DFT results

We ran r2SCAN+rVV10 on Ag1 As1 Mn1 in P4/nmm, No. 129 and found that its net moment is 0.00 μB/atom. We ran PET-MAD-S 1.6 (machine-learned potential) on Bi2 Cd1 Mg2 in P-3m1, No. 164 and found that its volume is 28.6 Å³/atom.